Computed values

r2SCAN+rVV10 with HSE06 band edges gives an arsenic-on-aluminum antisite (As_Al) in AgAl3As2Te2 [P-4m2] (Wyck. 2f, x/a = 0.5, y/b = 0.5, z/c = 0.28) (remark: further charges may be stable) a zero-phonon line for hole capture in charge state -2 of 1.11 eV, a Franck–Condon shift for hole capture at charge -2 of 0.31 eV, a PL band maximum ħω_max for radiative capture of a VBM hole in charge state -2 of 0.80 eV and a FWHM at 300 K of the luminescence from hole capture by a centre of charge -2 of 0.30 eV.
r2SCAN with HSE06 band edges gives oxygen at the arsenic position (O_As) in MgSiAsP [Cc] a no-phonon line energy for electron trapping by the defect in charge state +1 of 1.10 eV and a classical activation energy for non-radiative electron capture by a centre of charge +1 of 0.01 eV.
DFT-HSE06 gives a missing aluminum atom (v_Al) in magnesium aluminum oxide spinel [Fd-3m] a no-phonon line energy for electron trapping by the defect in charge state -2 of 4.57 eV, a Franck–Condon shift for electron capture at charge -2 of 1.34 eV, a mean phonon energy of the q → q − 1 electron-capture transition with q = -2 of 74 meV, a HR factor S, lower limit (e⁻ capture, charge state -2) of 18.2, a classical activation energy for non-radiative electron capture by a centre of charge -2 of 1.94 eV and a PL peak position for radiative electron capture by the -2 charge state of 3.23 eV.
r2SCAN with HSE06 band edges gives fluorine at the oxygen position (F_O) in Li4UO5 [I4/m] (8h position, fractional coordinates 0.09, 0.71, 0) a zero-phonon line for hole capture in charge state 0 of 2.54 eV, a Franck–Condon shift for hole capture at charge 0 of 0.84 eV, an average vibrational quantum for hole capture by a center of charge 0 of 86 meV, a lower bound on the Huang–Rhys factor S for hole capture in charge state 0 of 9.8, a classical nonradiative hole-trapping barrier (defect charge 0 before capture) of 0.85 eV and a PL band maximum ħω_max for radiative capture of a VBM hole in charge state 0 of 1.70 eV.
r2SCAN+rVV10 with HSE06 band edges predicts that a missing tellurium atom (v_Te) in YCuTe2 [P3m1] (1b position, fractional coordinates 1/3, 2/3, 0.75) (remark: further charges may be stable) has a no-phonon line energy for electron trapping by the defect in charge state +2 of 0.73 eV, a Franck–Condon shift for electron capture at charge +2 of 0.26 eV, a mean phonon energy of the q → q − 1 electron-capture transition with q = +2 of 12 meV, a HR factor S, lower limit (e⁻ capture, charge state +2) of 21.6, a classical activation energy for non-radiative electron capture by a centre of charge +2 of 0.21 eV and a PL peak position for radiative electron capture by the +2 charge state of 0.47 eV.
r2SCAN with HSE06 band edges predicts that sulfur at the oxygen position (S_O) in rutile germania (remark: further charges may be stable) has a no-phonon line energy for electron trapping by the defect in charge state +1 of 2.21 eV, a Franck–Condon shift for electron capture at charge +1 of 0.87 eV, a mean phonon energy of the q → q − 1 electron-capture transition with q = +1 of 75 meV and a PL peak position for radiative electron capture by the +1 charge state of 1.33 eV.
r2SCAN+rVV10 with HSE06 band edges gives nitrogen at the oxygen position (N_O) in calcium tartrate [C2/c] (frac. coords [0.05, 0.34, 0.99], Wyckoff symbol 8f) a no-phonon line energy for electron trapping by the defect in charge state 0 of 3.97 eV, a Franck–Condon shift for electron capture at charge 0 of 1.98 eV, a mean phonon energy of the q → q − 1 electron-capture transition with q = 0 of 105 meV, a HR factor S, lower limit (e⁻ capture, charge state 0) of 18.9, a classical activation energy for non-radiative electron capture by a centre of charge 0 of 0.50 eV and a PL peak position for radiative electron capture by the 0 charge state of 1.99 eV.
r2SCAN+rVV10 with HSE06 band edges gives a missing antimony atom (v_Sb) in In3AlSb4 [P-43m] (remark: further charges may be stable) a zero-phonon line for hole capture in charge state 0 of 0.43 eV, a Franck–Condon shift for hole capture at charge 0 of 0.34 eV, an average vibrational quantum for hole capture by a center of charge 0 of 8 meV, a lower bound on the Huang–Rhys factor S for hole capture in charge state 0 of 42.3 and a classical nonradiative hole-trapping barrier (defect charge 0 before capture) of 0.01 eV.
r2SCAN with HSE06 band edges gives a native carbon interstitial (C_i) in cubic diamond (carbon) a no-phonon line energy for electron trapping by the defect in charge state +1 of 3.40 eV, a Franck–Condon shift for electron capture at charge +1 of 0.19 eV, a mean phonon energy of the q → q − 1 electron-capture transition with q = +1 of 108 meV, a HR factor S, lower limit (e⁻ capture, charge state +1) of 1.8, a classical activation energy for non-radiative electron capture by a centre of charge +1 of 13.41 eV and a PL peak position for radiative electron capture by the +1 charge state of 3.21 eV.
r2SCAN with HSE06 band edges predicts that lanthanum at the aluminum position (La_Al) in sapphire (aluminum oxide) has a no-phonon line energy for electron trapping by the defect in charge state +1 of 6.59 eV, a Franck–Condon shift for electron capture at charge +1 of 1.49 eV, a mean phonon energy of the q → q − 1 electron-capture transition with q = +1 of 89 meV, a HR factor S, lower limit (e⁻ capture, charge state +1) of 16.7, a classical activation energy for non-radiative electron capture by a centre of charge +1 of 4.38 eV and a PL peak position for radiative electron capture by the +1 charge state of 5.10 eV.
r2SCAN with HSE06 band edges gives lanthanum at the strontium position (La_Sr) in scheelite strontium tungstate [I41/a] (remark: further charges may be stable) a zero-phonon line for hole capture in charge state 0 of 4.65 eV, a Franck–Condon shift for hole capture at charge 0 of 1.04 eV, an average vibrational quantum for hole capture by a center of charge 0 of 82 meV, a lower bound on the Huang–Rhys factor S for hole capture in charge state 0 of 12.7, a classical nonradiative hole-trapping barrier (defect charge 0 before capture) of 3.15 eV and a PL band maximum ħω_max for radiative capture of a VBM hole in charge state 0 of 3.62 eV.
r2SCAN+rVV10 with HSE06 band edges predicts that Te on Sb's site in YSbS3 [P21/m] (remark: further charges may be stable) has a zero-phonon line for hole capture in charge state -1 of 0.83 eV, a Franck–Condon shift for hole capture at charge -1 of 0.38 eV, an average vibrational quantum for hole capture by a center of charge -1 of 24 meV, a lower bound on the Huang–Rhys factor S for hole capture in charge state -1 of 15.9, a classical nonradiative hole-trapping barrier (defect charge -1 before capture) of 0.14 eV and a PL band maximum ħω_max for radiative capture of a VBM hole in charge state -1 of 0.45 eV.
r2SCAN with HSE06 band edges predicts that nitrogen at the oxygen position (N_O) in KLi4NbO5 [P-1] (2i Wyckoff site with reduced coordinates (0.42, 0.71, 0.87)) (remark: further charges may be stable) has a no-phonon line energy for electron trapping by the defect in charge state 0 of 3.64 eV, a Franck–Condon shift for electron capture at charge 0 of 1.25 eV, a mean phonon energy of the q → q − 1 electron-capture transition with q = 0 of 70 meV, a HR factor S, lower limit (e⁻ capture, charge state 0) of 18.0, a classical activation energy for non-radiative electron capture by a centre of charge 0 of 1.14 eV and a PL peak position for radiative electron capture by the 0 charge state of 2.39 eV.
r2SCAN+rVV10 with HSE06 band edges gives Zr on Sc's site in BaAgScSe3 [P21/m] a zero-phonon line for hole capture in charge state 0 of 1.21 eV, a Franck–Condon shift for hole capture at charge 0 of 0.25 eV, an average vibrational quantum for hole capture by a center of charge 0 of 22 meV, a lower bound on the Huang–Rhys factor S for hole capture in charge state 0 of 11.2, a classical nonradiative hole-trapping barrier (defect charge 0 before capture) of 0.92 eV and a PL band maximum ħω_max for radiative capture of a VBM hole in charge state 0 of 0.96 eV.
r2SCAN+rVV10 with HSE06 band edges gives boron at the carbon position (B_C) in pentacene [P21] (Wyckoff position 2a (0.18, 0.66, 0.23)) a no-phonon line energy for electron trapping by the defect in charge state 0 of 1.84 eV, a Franck–Condon shift for electron capture at charge 0 of 0.11 eV, a mean phonon energy of the q → q − 1 electron-capture transition with q = 0 of 144 meV, a HR factor S, lower limit (e⁻ capture, charge state 0) of 0.7, a classical activation energy for non-radiative electron capture by a centre of charge 0 of 7.09 eV and a PL peak position for radiative electron capture by the 0 charge state of 1.73 eV.
r2SCAN with HSE06 band edges gives C on N's site in GaAl3N4 [Pmn21] (site 2a at 0 0.17 0.39) a no-phonon line energy for electron trapping by the defect in charge state 0 of 3.29 eV, a Franck–Condon shift for electron capture at charge 0 of 0.73 eV, a mean phonon energy of the q → q − 1 electron-capture transition with q = 0 of 76 meV, a HR factor S, lower limit (e⁻ capture, charge state 0) of 9.6 and a PL peak position for radiative electron capture by the 0 charge state of 2.56 eV.